DFT (r2SCAN) gives rhombohedral AlMg3La2 [R-3m] an unscreened Drude plasma frequency ħω_p of 3.74 eV, a smallest principal value of unscreened ħω_p of 3.29 eV, an energy of the lowest-lying plasmon of 11.39 eV, a negative of the ratio of the real to the imaginary part of the permittivity at 633 nm of 0.51, an α_s (opaque sample) of 34 % and a luminous transmittance T_lum for a 10 nm thin film of 23 %.
DFT (r2SCAN) predicts that monoclinic Sn3AlSr2 [Cm] has an unscreened Drude plasma frequency ħω_p of 3.23 eV, a smallest principal value of unscreened ħω_p of 2.78 eV, an energy of the lowest-lying plasmon of 12.19 eV, an α_s (opaque sample) of 43 %, a luminous transmittance T_lum for a 10 nm thin film of 22 % and a bandwidth of hyperbolic dispersion of 0.00 eV.
DFT (r2SCAN) gives tetragonal Al2RuNi [P4/mmm] an unscreened Drude plasma frequency ħω_p of 4.83 eV, an energy of the lowest-lying plasmon of 20.93 eV, a negative of the ratio of the real to the imaginary part of the permittivity at 633 nm of 0.02, an α_s (opaque sample) of 46 %, a luminous transmittance T_lum for a 10 nm thin film of 26 % and a bandwidth of hyperbolic dispersion of 0.00 eV.
DFT (r2SCAN) predicts that monoclinic MoHf4S [C2/m] has an unscreened Drude plasma frequency ħω_p of 3.28 eV, a smallest principal value of unscreened ħω_p of 2.60 eV, an energy of the lowest-lying plasmon of 19.64 eV, an α_s (opaque sample) of 46 %, a luminous transmittance T_lum for a 10 nm thin film of 19 % and a bandwidth of hyperbolic dispersion of 0.00 eV.
DFT (r2SCAN) gives hexagonal Al12Cu7Mg2 [P-6] an unscreened Drude plasma frequency ħω_p of 4.79 eV, a smallest principal value of unscreened ħω_p of 3.73 eV, an energy of the lowest-lying plasmon of 15.31 eV, a negative of the ratio of the real to the imaginary part of the permittivity at 633 nm of 0.64, an α_s (opaque sample) of 25 % and a luminous transmittance T_lum for a 10 nm thin film of 13 %.
r²SCAN+rVV10 predicts that rhombohedral CuCa [R-3m] has an unscreened Drude plasma frequency ħω_p of 4.90 eV, a smallest principal value of unscreened ħω_p of 4.70 eV, a negative of the ratio of the real to the imaginary part of the permittivity at 633 nm of 1.9, an α_s (opaque sample) of 28 % and a luminous transmittance T_lum for a 10 nm thin film of 59 %.
DFT (r2SCAN) predicts that hexagonal Co3Mo4 [P6/mmm] has an unscreened Drude plasma frequency ħω_p of 4.51 eV, a smallest principal value of unscreened ħω_p of 4.09 eV, an energy of the lowest-lying plasmon of 10.68 eV, a negative of the ratio of the real to the imaginary part of the permittivity at 633 nm of 0.28, an α_s (opaque sample) of 31 % and a luminous transmittance T_lum for a 10 nm thin film of 14 %.
DFT (r2SCAN) predicts that tetragonal Al4Pt3Sr2Si [P-4m2] has an unscreened Drude plasma frequency ħω_p of 4.91 eV, a smallest principal value of unscreened ħω_p of 2.25 eV, an energy of the lowest-lying plasmon of 14.18 eV, a negative of the ratio of the real to the imaginary part of the permittivity at 633 nm of 0.51, an α_s (opaque sample) of 33 % and a luminous transmittance T_lum for a 10 nm thin film of 27 %.
DFT (r2SCAN) predicts that tetragonal ZnRh2Ti3 [P4/mmm] has an unscreened Drude plasma frequency ħω_p of 4.52 eV, a smallest principal value of unscreened ħω_p of 3.28 eV, an energy of the lowest-lying plasmon of 13.33 eV, a negative of the ratio of the real to the imaginary part of the permittivity at 633 nm of 0.19, an α_s (opaque sample) of 42 % and a luminous transmittance T_lum for a 10 nm thin film of 32 %.
DFT (r2SCAN) predicts that K2Au3 [Immm] has an unscreened Drude plasma frequency ħω_p of 4.29 eV, a smallest principal value of unscreened ħω_p of 2.45 eV, an energy of the lowest-lying plasmon of 6.90 eV, a negative of the ratio of the real to the imaginary part of the permittivity at 633 nm of 0.02, an α_s (opaque sample) of 53 % and a luminous transmittance T_lum for a 10 nm thin film of 41 %.
DFT (r2SCAN) gives orthorhombic CuAsTe [Pnma] an unscreened Drude plasma frequency ħω_p of 1.79 eV, a smallest principal value of unscreened ħω_p of 1.72 eV, an energy of the lowest-lying plasmon of 17.03 eV, an α_s (opaque sample) of 59 %, a luminous transmittance T_lum for a 10 nm thin film of 34 % and a bandwidth of hyperbolic dispersion of 0.00 eV.
DFT (r2SCAN) predicts that hexagonal Ga2Ho [P6/mmm] has an unscreened Drude plasma frequency ħω_p of 4.96 eV, a smallest principal value of unscreened ħω_p of 4.36 eV, an energy of the lowest-lying plasmon of 14.32 eV, an α_s (opaque sample) of 50 %, a luminous transmittance T_lum for a 10 nm thin film of 27 % and a bandwidth of hyperbolic dispersion of 0.00 eV.
r²SCAN+rVV10 gives orthorhombic Bi2Sr3O [Cmcm] an unscreened Drude plasma frequency ħω_p of 4.34 eV, a smallest principal value of unscreened ħω_p of 0.11 eV, an energy of the lowest-lying plasmon of 2.54 eV, a transparency window width above the plasmon energy of 0.24 eV, an α_s (opaque sample) of 50 % and a luminous transmittance T_lum for a 10 nm thin film of 77 %.
DFT (r2SCAN) gives tetragonal Pt2ScY [P4/mmm] an unscreened Drude plasma frequency ħω_p of 6.64 eV, an energy of the lowest-lying plasmon of 11.65 eV, a negative of the ratio of the real to the imaginary part of the permittivity at 633 nm of 0.68, an α_s (opaque sample) of 37 %, a luminous transmittance T_lum for a 10 nm thin film of 47 % and a bandwidth of hyperbolic dispersion of 0.00 eV.
DFT (r2SCAN) predicts that cubic GaCuNiMn [F-43m] has an unscreened Drude plasma frequency ħω_p of 6.38 eV, an energy of the lowest-lying plasmon of 14.89 eV, a negative of the ratio of the real to the imaginary part of the permittivity at 633 nm of 0.21, an α_s (opaque sample) of 41 %, a luminous transmittance T_lum for a 10 nm thin film of 37 % and a mean interband ε″ (800–2500 nm) of 11.
DFT (r2SCAN) gives tetragonal AlAgAu2 [P4/mmm] an unscreened Drude plasma frequency ħω_p of 7.81 eV, a smallest principal value of unscreened ħω_p of 7.06 eV, a negative of the ratio of the real to the imaginary part of the permittivity at 633 nm of 1.4, an α_s (opaque sample) of 20 %, a luminous transmittance T_lum for a 10 nm thin film of 24 % and a bandwidth of hyperbolic dispersion of 0.00 eV.